crystal & space group & theory & site-projected moment m(Co), neglecting 4f moments [μB] \\
\hline
Er5CoSb2 & Pnma & r2SCAN+rVV10 & 0.48 \\